| Formula | Symmetry | Case | Method | Remark | Result |
|---|---|---|---|---|---|
| TbS$_{2}$ | P2$_{1}$/c, no. 14 | p-type carriers | r²SCAN with spin–orbit coupling | The undoped crystal's own electrons and holes change the coefficient by 10 μV/K or more up to 10¹⁸ per cm³ at 600 K and up to 10¹⁹ at 900 K, and the second set's often at heavier doping and lower temperature too. Those values hang on the gap, and on giving electrons and holes the same relaxation time. r2SCAN usually makes a gap too narrow. In the DFT code and without spin-orbit coupling, HSE06 gives these bands a gap of 1.06 eV | thermopower S with 1e+18 carriers/cm³ at 900 K 227 μV/K; thermopower S with 1e+19 carriers/cm³ at 900 K 451 μV/K; thermopower S with 1e+20 carriers/cm³ at 900 K 280 μV/K; thermopower S with 1e+21 carriers/cm³ at 900 K 88 μV/K |
| Ca$_{2}$GaSi | P2$_{1}$/m, no. 11 | - | DFT (r2SCAN) | - | ε$_{2}$ at 0.5 eV excluding the intraband (Drude) term 3.5; ε$_{2}$ at 0.75 eV excluding the intraband (Drude) term 4.0; ε$_{2}$ at 1 eV excluding the intraband (Drude) term 7.5; ε$_{2}$ at 1.25 eV excluding the intraband (Drude) term 9.0; ε$_{2}$ at 1.5 eV excluding the intraband (Drude) term 12; ε$_{2}$ at 2 eV excluding the intraband (Drude) term 17 |
| ordered CaSe$_{0.8}$S$_{0.2}$ | Immm, no. 71 | (001) face, terminated by a half-occupied layer of CaSe over CaS, from the bulk band edges | hybrid DFT (HSE06) | - | E$_{vac}$ − E$_{CBM}$ 2.3 eV |
| ε-Co | P4$_{1}$32, no. 213 | - | DFT (PBEsol) | - | spin-resolved e-ph coupling parameter λ (minority spin) 0.61; λ$_{tr}$ (minority spin) 0.64 |
| Ca$_{4}$Co$_{2}$NiC$_{5}$ | C2/m, no. 12 | - | DFT (r2SCAN) | - | 3d-projected electron count per Co site in the occupied bands 7.9; occupied Co 3d band center relative to the Fermi level -1.46 eV; 3d-projected electron count per Ni site in the occupied bands 8.7; occupied Ni 3d band center relative to the Fermi level -1.81 eV; 2p-projected electron count per C site in the occupied bands 3.5; occupied C 2p band center relative to the Fermi level -4.40 eV |
| Fe$_{3}$GaAl$_{2}$ | P4/mmm, no. 123 | -3.6% isotropic strain within the (001) plane | AM05 | - | net spin moment 0.4 μ_B/atom |
| Ru$_{6}$ZnSi | P4/mmm, no. 123 | - | hybrid DFT (HSE06) | - | theoretical electronic band gap 0.0 eV |
| BaCuTeO$_{6}$ | P312, no. 149 | - | r²SCAN and HSE06 | - | elastic tensor component C$_{11}$ 179 GPa; elastic tensor component C$_{12}$ 80.1 GPa; elastic tensor component C$_{13}$ 54.5 GPa; elastic tensor component C$_{33}$ 120 GPa; elastic tensor component C$_{44}$ 33.8 GPa; elastic tensor component C$_{15}$ -17.5 GPa |
| BaPdSn | P2$_{1}$3, no. 198 | neutral tin self-interstitial, supercell size: 24 atoms, reference: pure elements | r²SCAN+SOC | doubtful: it includes the strain energy of another functional's geometry | formation energy 1.1 eV |
| InAlTe2 | I4/mcm | holes | HSE06 with spin–orbit coupling | - | thermopower S with 1e+18 carriers/cm³ at 300 K 376 μV/K; thermopower S with 1e+19 carriers/cm³ at 300 K 240 μV/K; thermopower S with 1e+20 carriers/cm³ at 300 K 83 μV/K |
| Mn7Fe | P4/mmm | - | DFT (r2SCAN) | - | net spin moment 0.6 μ_B/atom |
| InSbSe4 | P2/m | electrons | HSE06 with spin–orbit coupling | - | thermopower S with 1e+18 carriers/cm³ at 300 K -99 μV/K; thermopower S with 1e+19 carriers/cm³ at 300 K -212 μV/K; thermopower S with 1e+20 carriers/cm³ at 300 K -83 μV/K |